## RbCuO (R-3c)
r2SCAN+U results
magnetic moment: 0.00 μB per formula unit

## CoGe2 (Cmce)
DFT (PBEsol) results
magnetic moment: 0.00 μB/formula unit

## BaLa3Cr4O12 (Pm)
r2SCAN meta-GGA results
magnetic moment: 0.00 μB per formula unit

## AuHS (C2/m)
r2SCAN+D4 results
magnetic moment: 0.00 μB/formula unit

## TiCrNiAl (F-43m)
HSE03 results
remark: another spin order may be lower
net magnetic moment: 5.00 μB per formula unit

## Ni3Pt2 (Fdd2)
r2SCAN meta-GGA results
net moment: 3.23 μB/formula unit

## Mg12Ni3O16 (I4/mmm)
r2SCAN+U results
magnetic moment per formula unit: 0.00 μB

## Fe8Si (I4/mmm)
rMS-RPBEl results
total magnetic moment per formula unit: 8.54 μB